Formula & Space group & System & Theory & Cell volume per atom [A^3/atom] \\
\hline
Pt$_{1.5}$Pd$_{0.5}$Al$_3$ & P$\bar{3}$m1 & randomly mixed alloy & r²SCAN & 15.9 \\